Simulation summary

Formula, Space group, Method, Incompressibility [GPa], measured
Au8Ge, I4/mmm, PET-MAD-S 1.6 (machine-learned potential), 114, -
CuCd2ScTe4, I-42m, GAM, 31, -
BaGa2Se2S2, Cccm, r2SCAN+rVV10, 34, -
FeAl2, Fddd, r2SCAN meta-GGA, 119, -
InAl2As2Sb, Cm, PET-OMAD-S (machine-learned potential), 56, -
Sc15Co16Ni17, F-43m, r2SCAN meta-GGA, 146, -
LiMnI4, P21/c, r2SCAN+rVV10, 17, -
MgZrTi3S8, R-3m, r2SCAN meta-GGA, 52, -
hcp Mg, P63/mmc, B3LYP, 35, "bulk modulus = 34 GPa (polycrystal, 298 K, approximate)"
barium zirconium selenide, Pnma, r2SCAN meta-GGA, 63, -
La4SnPTe2, P2/m, HSE06 hybrid DFT, 58, -
Zr2NiPdCu2Al2, P-4m2, r2SCAN meta-GGA, 152, -
Nb5Fe, P4/mmm, HSEsol, 175, -
HfZr4N6, C2/m, DFT (PBEsol), 226, -
Ca2LaFe3O8, Pmc21, r2SCAN+U, 149, -
VRuAg2, P4/nmm, r2SCAN meta-GGA, 142, -
Mg4TiTaN6, C2, r2SCAN meta-GGA, 193, -
Sr5As3Cl, P63/mcm, r2SCAN+rVV10, 43, -
AgInSbS4, Imma, r2SCAN meta-GGA, 67, -
Ba2BiI, P4/mmm, WC, 31, -
Yb3PbO, Pm-3m, r2SCAN meta-GGA, 66, -
V6NiPt, Pm-3, HSE06 hybrid DFT, 236, -
YMgPd2Ga2, P-3m1, r2SCAN meta-GGA, 99, -
Sc3Ru2Ir, P4/mmm, SevenNet-0 (machine-learned potential), 150, -
La3Sc2, R-3m, r2SCAN meta-GGA, 31, -
TmGaO3, Pnma, r2SCAN meta-GGA, 209, -
DyCu4Au, F-43m, r2SCAN meta-GGA, 134, -
MgHg4Se3Te2, R3m, PET-MAD-S 1.6 (machine-learned potential), 42, -
DyCuP2, I-4m2, PET-OMat-S (machine-learned potential), 100, -
MoCr5Al2, P-4m2, MACE-MPA-0 (machine-learned potential), 182, -
LiCa3La3Mg6Au8Te6, P4/nmm, r2SCAN meta-GGA, 54, -
Sc2SnSb, Cmcm, r2SCAN meta-GGA, 71, -